Formula & Symmetry & Method & Result \\
\hline
CaCuP & I41md & r2SCAN meta-GGA & mean Bader basin volume V$_{Bader}$ of Ca 13.3 Å^3; mean Bader basin volume V$_{Bader}$ of Cu 16.8 Å^3; mean Bader basin volume V$_{Bader}$ of P 25.2 Å^3 \\
TiSn$_2$Se$_6$ & C2/m & r²SCAN+rVV10 & mean Bader basin volume V$_{Bader}$ of Ti 9.9 Å^3; mean Bader basin volume V$_{Bader}$ of Sn 16.3 Å^3; mean Bader basin volume V$_{Bader}$ of Se 31.1 Å^3 \\
Y$_3$MgAg & Cmcm & r2SCAN meta-GGA & mean Bader basin volume V$_{Bader}$ of Y 23.4 Å^3; mean Bader basin volume V$_{Bader}$ of Mg 26.3 Å^3; mean Bader basin volume V$_{Bader}$ of Ag 37.6 Å^3 \\
Ba$_2$TbNbO$_6$ & I4/m & r2SCAN meta-GGA & mean Bader basin volume V$_{Bader}$ of Ba 22.9 Å^3; mean Bader basin volume V$_{Bader}$ of Tb 13.3 Å^3; mean Bader basin volume V$_{Bader}$ of Nb 8.8 Å^3; mean Bader basin volume V$_{Bader}$ of O 14.0 Å^3 \\
Cs$_2$NaAuBr$_6$ & I4/mmm & r²SCAN+rVV10 & mean Bader basin volume V$_{Bader}$ of Cs 40.0 Å^3; mean Bader basin volume V$_{Bader}$ of Na 9.0 Å^3; mean Bader basin volume V$_{Bader}$ of Au 19.4 Å^3; mean Bader basin volume V$_{Bader}$ of Br 38.6 Å^3 \\
NiMnS$_3$ & R$\bar{3}$ & r2SCAN meta-GGA & mean Bader basin volume V$_{Bader}$ of Ni 10.1 Å^3; mean Bader basin volume V$_{Bader}$ of Mn 9.0 Å^3; mean Bader basin volume V$_{Bader}$ of S 20.0 Å^3 \\
ZrMnCoP2 & I-4m2 & r2SCAN meta-GGA & mean Bader basin volume V$_{Bader}$ of Zr 13.1 Å^3; mean Bader basin volume V$_{Bader}$ of Mn 10.2 Å^3; mean Bader basin volume V$_{Bader}$ of Co 10.7 Å^3; mean Bader basin volume V$_{Bader}$ of P 14.9 Å^3 \\
Mg5Al2 & Ibam & r2SCAN meta-GGA & mean Bader basin volume V$_{Bader}$ of Mg 8.6 Å^3; mean Bader basin volume V$_{Bader}$ of Al 52.8 Å^3 \\
FrZn$_4$P$_3$ & P4/mmm & r2SCAN meta-GGA & mean Bader basin volume V$_{Bader}$ of Fr 38.8 Å^3; mean Bader basin volume V$_{Bader}$ of Zn 13.8 Å^3; mean Bader basin volume V$_{Bader}$ of P 26.9 Å^3 \\
CuPt-ordered GaAlAs2 & R3m & r2SCAN meta-GGA & mean Bader basin volume V$_{Bader}$ of Ga 16.6 Å^3; mean Bader basin volume V$_{Bader}$ of Al 7.4 Å^3; mean Bader basin volume V$_{Bader}$ of As 33.7 Å^3 \\
Ca$_3$AuZn$_8$ & R3m & r2SCAN meta-GGA & mean Bader basin volume V$_{Bader}$ of Ca 13.7 Å^3; mean Bader basin volume V$_{Bader}$ of Au 26.6 Å^3; mean Bader basin volume V$_{Bader}$ of Zn 18.8 Å^3 \\
Sc6Cu5 & Immm & r2SCAN meta-GGA & mean Bader basin volume V$_{Bader}$ of Sc 12.8 Å^3; mean Bader basin volume V$_{Bader}$ of Cu 24.4 Å^3 \\